Simulation summary

We ran B1WC on MnZnSe2 in P-4m2 and found that its total magnetic moment per formula unit is 0.00 μB.
When ZrVSe2Te2 in P2/m is calculated with r2SCAN+rVV10+SOC (remark: another spin order may be lower), the magnetic moment is 1.33 μB/formula unit.
When PuRuB4 in Cmmm is calculated with TM (remark: not the ground state), the total magnetic moment is 4.50 μB/formula unit.
We ran GGA-PBE on Mn2STe in Pm and found that its magnetic moment is 0.00 μB per formula unit.
When TiFeCoZn in P-4m2 is calculated with r²SCAN, the total spin moment is 0.22 μB/formula unit.
We ran r²SCAN on AgAs2O6 in C2/c and found that its magnetic moment per formula unit is 0.00 μB.
When MgNi3C in Pm-3m is calculated with RPBE, the magnetic moment is 0.00 μB per formula unit.
When LuInN2 in Pmc21 is calculated with HSEsol, the total magnetic moment per formula unit is 0.00 μB.
We ran r2SCAN+rVV10 on Hf12PdZn4Bi2 in Cmmm and found that its net moment per formula unit is 0.00 μB.
We ran r²SCAN on Mn2ScO4 in Imma and found that its total magnetic moment is 0.00 μB/formula unit.
We ran GGA-PBEsol on Ni2VPO7 in Cm (remark: other calculations of this phase find no net moment) and found that its total spin moment is 4.00 μB per formula unit.
We ran r2SCAN+rVV10 on ZnFe2Te4 in I-4 and found that its magnetic moment is 0.00 μB/formula unit.